{"compound": "Co4 Nb1 Rh1", "space_group": "F-43m", "method": "PET-OMat-S (machine-learned potential)", "cell volume V (Z = 4) [Å³]": 298.3, "volume per atom [Å³]": 12.43}
{"compound": "B4 Co3 Ru2 Y2", "space_group": "Fmmm", "method": "DFT-PBE", "unit cell volume [Å³]": 547.8, "number of atoms in the cell": 44, "volume per atom [Å³]": 12.45}
{"compound": "Cl4 Cu1 Rb2", "space_group": "Cmce", "method": "r2SCAN+rVV10", "unit cell volume [Å³]": 770.6, "number of atoms in the cell": 28}
{"compound": "NaTl-type LiCd", "space_group": "Fd-3m", "method": "PBEsol+D3(BJ)", "volume of the unit cell (Z = 8) [Å³]": 269.4}
{"compound": "Ga1 Rh2 V1", "space_group": "I4/mmm", "method": "DFT-PBEsol", "unit cell volume [Å³]": 106.8, "number of formula units Z": 2}
{"compound": "Al1 Ru1", "space_group": "Cmme", "method": "r2SCAN+SOC", "unit cell volume (16 atoms) [Å³]": 219.9, "volume per atom [Å³]": 13.74}
{"compound": "Al3 Ru1 Ti2", "space_group": "I-4m2", "method": "DFT-PBE", "unit cell volume (24 atoms) [Å³]": 379.6}
{"compound": "Mg2PdSi2", "space_group": "P4/mbm", "method": "DFT-r2SCAN", "unit cell volume (10 atoms) [Å³]": 167.3}
{"compound": "Fe2 O5 P1", "space_group": "C2/c", "method": "r2SCAN+U", "unit cell volume (32 atoms) [Å³]": 359.7}
{"compound": "Bi2 K1 Na1 Rb4", "space_group": "P-6m2", "method": "DFT-PBEsol", "conventional cell volume [Å³]": 361.1, "number of atoms in the cell": 8}
{"compound": "Al3 In1 P4", "space_group": "P-43m", "method": "PET-OMat-S (machine-learned potential)", "volume of the conventional unit cell [Å³]": 176.9, "number of formula units Z": 1}
{"compound": "Zn2Bi", "space_group": "P63/mmc", "method": "PET-OMAD-S (machine-learned potential)", "volume of the unit cell (6 atoms) [Å³]": 125.4}
{"compound": "Mg4BeSi5F30", "space_group": "R-3", "method": "DFT-r2SCAN", "volume of the unit cell (hexagonal axes, Z = 3) [Å³]": 1280, "volume per atom [Å³]": 10.67}
{"compound": "UCr4C4", "space_group": "I4/m", "method": "DFT-r2SCAN", "volume of the conventional unit cell (Z = 2) [Å³]": 195.5}
{"compound": "As1 K1 Zn1", "space_group": "P-6m2", "method": "DFT-r2SCAN", "cell volume (Z = 1) [Å³]": 79.08}
{"compound": "Bi2 Mg1", "space_group": "C2/m", "method": "r2SCAN+rVV10", "unit cell volume [Å³]": 343.6, "number of formula units Z": 4}
{"compound": "Ca3 La1 Rh1", "space_group": "C2/m", "method": "DFT-r2SCAN", "unit cell volume (Z = 4) [Å³]": 704.6}
{"compound": "As3 H2 Na1 O9", "space_group": "P-1", "method": "SevenNet-l3i5 (machine-learned potential)", "unit cell volume (Z = 2) [Å³]": 372.1}
{"compound": "Bi1 Se1 Te1 Tl1", "space_group": "R3m", "method": "DFT-PBEsol", "volume of the unit cell (hexagonal axes) [Å³]": 374.8, "number of formula units Z": 3}
{"compound": "Hf1 Nb1 Si2", "space_group": "P2_1/c", "method": "DFT-r2SCAN", "unit-cell volume [Å³]": 1303, "number of formula units Z": 20}
{"compound": "half-Heusler ScNiSb", "space_group": "F-43m", "method": "r2SCAN+rVV10", "volume of the conventional unit cell (Z = 4) [Å³]": 222.1}
{"compound": "Cu1 Te2 Y1", "space_group": "P2/m", "method": "DFT-r2SCAN", "unit-cell volume (Z = 2) [Å³]": 224.4, "volume per atom [Å³]": 28.05}
{"compound": "C4H6Cl10Si4", "space_group": "P-1", "method": "PET-MAD-S 1.6+D3(BJ) (machine-learned potential)", "unit-cell volume (24 atoms) [Å³]": 443.5}
{"compound": "B1 Co1 Fe2", "space_group": "I-4", "method": "DFT-r2SCAN", "unit cell volume [Å³]": 307.8, "number of atoms in the cell": 32, "volume per atom [Å³]": 9.620}